Q: What does r2SCAN meta-GGA give for a chemically disordered alloy of ZnGexSi1−xAs2 (x = 0.25) [No. 122]?
A: The average Ge–As nearest-neighbor distance is 2.43 Å and the average Si–As nearest-neighbor distance is 2.37 Å.

Q: What does r2SCAN meta-GGA give for a random alloy of Sc0.5Zr0.5N [Fm-3m]?
A: The average Sc–N nearest-neighbor distance is 2.27 Å and the average Zr–N nearest-neighbor distance is 2.28 Å.

Task: estimate the r2SCAN meta-GGA result for a random alloy of Ge0.367Sn0.633 [Fd-3m].
Answer: mean nearest-neighbour Ge–Ge distance 2.53 Å, average Ge–Sn nearest-neighbor distance 2.67 Å and mean nearest-neighbour Sn–Sn distance 2.81 Å

Q: What does r2SCAN+rVV10 give for a random alloy of CdGeAs0.208P1.792 [I-42d]?
A: The average Cd–As nearest-neighbor distance is 2.62 Å, the average Cd–P nearest-neighbor distance is 2.55 Å, the average Ge–As nearest-neighbor distance is 2.41 Å and the average Ge–P nearest-neighbor distance is 2.33 Å.

Task: estimate the r2SCAN meta-GGA result for a random alloy of Sr3V1.5P0.5O8 [R-3m].
Answer: average V–O nearest-neighbor distance 1.71 Å and average P–O nearest-neighbor distance 1.55 Å

Q: What does r2SCAN+U give for a random alloy of SrV0.25Nb0.75O3 [Pm-3m]?
A: The average V–O nearest-neighbor distance is 2.05 Å and the average Nb–O nearest-neighbor distance is 2.01 Å.

Q: What does r2SCAN meta-GGA give for a chemically disordered alloy of ScxIn1−xN (x = 0.631) [No. 225]?
A: The average Sc–N nearest-neighbor distance is 2.26 Å and the average In–N nearest-neighbor distance is 2.31 Å.

Q: What does r2SCAN+U give for a chemically disordered alloy of (VxFe1−x)2O3 (x = 0.375) [No. 167]?
A: The average V–O nearest-neighbor distance is 2.02 Å and the average Fe–O nearest-neighbor distance is 2.04 Å.

Q: What does r2SCAN meta-GGA give for a chemically disordered alloy of InxSc1−xTaO4 (x = 0.25) [No. 13]?
A: The average In–O nearest-neighbor distance is 2.16 Å and the average Sc–O nearest-neighbor distance is 2.12 Å.

Q: What does r2SCAN+rVV10 give for a random alloy of GaSe0.375S0.625 [P63/mmc]?
A: The average Ga–Se nearest-neighbor distance is 2.44 Å and the average Ga–S nearest-neighbor distance is 2.34 Å.

Task: estimate the r2SCAN meta-GGA result for a random alloy of Sc0.75Lu1.25O3 [Ia-3].
Answer: average Sc–O nearest-neighbor distance 2.15 Å and average Lu–O nearest-neighbor distance 2.22 Å

Q: What does r2SCAN meta-GGA give for a chemically disordered alloy of ZrxTa1−xC (x = 0.5) [No. 225]?
A: The average Zr–C nearest-neighbor distance is 2.32 Å and the average Ta–C nearest-neighbor distance is 2.26 Å.

Q: What does r2SCAN meta-GGA give for a chemically disordered alloy of Ta1−xCrx (x = 0.75) [No. 229]?
A: The mean nearest-neighbour Ta–Ta distance is 2.73 Å, the average Ta–Cr nearest-neighbor distance is 2.67 Å and the mean nearest-neighbour Cr–Cr distance is 2.62 Å.

Q: What does r2SCAN meta-GGA give for a chemically disordered alloy of NiZnxSc1−xSb (x = 0.762) [No. 216]?
A: The average Ni–Zn nearest-neighbor distance is 2.56 Å and the average Ni–Sc nearest-neighbor distance is 2.61 Å.

Task: estimate the r2SCAN meta-GGA result for a chemically disordered alloy of InxB1−xN (x = 0.933) [No. 186].
Answer: average In–N nearest-neighbor distance 2.16 Å and average B–N nearest-neighbor distance 1.80 Å

Q: What does r2SCAN+U give for a random alloy of CaV0.5Ti0.5O3 [Pnma]?
A: The average V–O nearest-neighbor distance is 1.94 Å and the average Ti–O nearest-neighbor distance is 1.96 Å.